{"formula": "monoclinic Ga₃Al₃P₂As₃Sb", "sg": "No. 8", "xc": "r2SCAN meta-GGA", "conventional cell volume [Å³]": 550.0, "number of formula units Z": 2}
{"formula": "SrPdCl6", "sg": "R-3", "xc": "DFT (PBEsol)", "conventional cell volume (hexagonal axes) [Å³]": 598.8, "number of atoms in the cell": 24}